| compound | space group | case | functional | hydrogen adsorption energy calculated with the r²SCAN functional [eV] | ΔE_OH* (r2SCAN) [eV] | r2SCAN adsorption energy of H relative to that of OH [eV] |
|---|---|---|---|---|---|---|
| monoclinic TiMo2C2 | C2/c | (131) facet | DFT-r2SCAN | -1.00 | -1.091 | 0.09 |